When ZrSr3Se5 (P2_1/c) is calculated with DFT-r2SCAN, the total magnetic moment per formula unit is 0.00 μB.
We ran DFT (LDA) on URhIn (P-62m) (remark: other calculations of this phase find no net moment) and found that its total magnetic moment per formula unit is 1.58 μB.
When Ni5Fe4Mn (P4/m) is calculated with DFT-r2SCAN (remark: another spin order may be lower), the total magnetic moment per formula unit is 18.70 μB.
We ran DFT-r2SCAN on RhFe3 (Fm-3m) and found that its total magnetic moment per formula unit is 9.58 μB.
When Ru4TeSe7 (R3) is calculated with r2SCAN+rVV10, the total magnetic moment per formula unit is 0.00 μB.
When hexagonal Gd2O3 (P-3m1) is calculated with r2SCAN+rVV10, the total magnetic moment per formula unit is 0.00 μB.
When Sc15HfO24 (R-3) is calculated with DFT-r2SCAN, the total magnetic moment per formula unit is 0.00 μB.
When PdAgO3 (Cmmm) is calculated with DFT-r2SCAN (remark: the magnetic order is undecided), the total magnetic moment per formula unit is 0.32 μB.
When HfSe2 (R-3m) is calculated with r2SCAN+D4, the total magnetic moment per formula unit is 0.00 μB.
We ran DFT-r2SCAN on TiMo (Fd-3m) and found that its total magnetic moment per formula unit is 1.0 μB.
When InScTe2 (R-3m) is calculated with r2SCAN+rVV10, the total magnetic moment per formula unit is 0.00 μB.
When β-pyrochlore Os2CsO6 is calculated with HSEsol, the total magnetic moment per formula unit is 0.31 μB.